HSE06 hybrid DFT predicts that La2YIn3S6 (space group C2/m) (remark: doubtful: it includes the strain energy of another functional's geometry) has a formation energy of -1.6 eV per atom.